Calculated properties

formula; space group; system; functional; remark; result
monoclinic NbSr2N3; #15; -; r²SCAN + SOC; -; "spin-orbit-induced spin splitting in the valence band 0.00 meV; valence-band spin-splitting constant 0.00 eV Å; SOC-induced conduction-band spin splitting 0.00 meV; spin-splitting coefficient α_CB 0.00 eV Å"
(01-1) triclinic C10H18Cu2N4O10 surface; #2; top layer H (out of H2O2), then O (out of NHO), H, half a layer of H, H, N, NH (out of NHO), Cu, HO2 (out of H2O2) and H, from the bulk band edges; HSE06; -; conduction band minimum below the vacuum level 2.33 eV
orthorhombic RhErSi; #62; -; r²SCAN; -; ΔE_f -1.15 eV/atom
hexagonal AlZnLa; #186; using the LaZnIn cell parameters; BLYP; -; mean density of states in a window of roughly ±0.2 eV centred on E_F 0.211 states/eV per atom
paraelectric BaAl2O4 (0001)/cubic InSb (111)A interface; -; -; r²SCAN+rVV10 with HSE06 band edges; -; "valence band step from the substrate to the film -4.14 eV; conduction band step from the substrate to the film 1.40 eV"
tetragonal InLa6Sb; #123; -; r²SCAN; -; "V_zz(In) -1.46 ×10²¹ V/m²; In quadrupolar asymmetry parameter η_Q 0.00; magnitude of the In quadrupole coupling constant 27.2 MHz; highest In NQR frequency 4.53 MHz; V_zz(Sb) -1.53 ×10²¹ V/m²; Sb quadrupolar asymmetry parameter η_Q 0.00"
monoclinic ErLa2Cs3Te6; #12; -; r²SCAN+rVV10; 4f levels left out; "formation energy relative to the convex hull 6 meV per atom; calculated density 5.40 g/cm^3; formation energy with SOC -1.701 eV/atom"
tetragonal RhMoZrHf; #99; -; r²SCAN; -; "V_zz(Hf) 2.26 ×10²¹ V/m²; Hf quadrupolar asymmetry parameter η_Q 0.00; magnitude of the Hf quadrupole coupling constant 184 MHz; highest Hf NQR frequency 39.5 MHz; V_zz(Zr) -0.06 ×10²¹ V/m²; Zr quadrupolar asymmetry parameter η_Q 0.00"
monoclinic Ga2In3Mg3; #12; -; r²SCAN; -; "imaginary part of the interband dielectric function at 3 eV 6.4; imaginary part of the interband dielectric function at 5 eV 1.2"
triclinic TaPo2Cl6; #2; -; r²SCAN+rVV10; -; volume 28.8 Å^3/atom
monoclinic La2Br5; #11; -; r²SCAN+rVV10; -; "average frequency weighted by the La partial VDOS 107 cm-1; average frequency weighted by the Br partial VDOS 107 cm-1"
triclinic C13H11BF2N2O; #2; -; r²SCAN+rVV10; -; computed E_g^dir 2.73 eV
triclinic SnRbS3; #2; -; r²SCAN+rVV10; -; magnetization M 0.00 μ_B/atom
orthorhombic In2Al2NPAs2; #25; -; PBEsol; -; ΔE_f -0.26 eV/atom
tetragonal ZnRh5Sc2Ge2; #127; -; r²SCAN; -; "V_zz(Sc) -2.11 ×10²¹ V/m²; Sc quadrupolar asymmetry parameter η_Q 0.31; magnitude of the Sc quadrupole coupling constant 11.2 MHz; highest Sc NQR frequency 2.38 MHz; V_zz(Zn) -0.21 ×10²¹ V/m²; Zn quadrupolar asymmetry parameter η_Q 0.00"
ZnH2; P42/mnm; (310) surface; r²SCAN; perhaps lowered by a distortion; γ_surf 0.33 J/m^2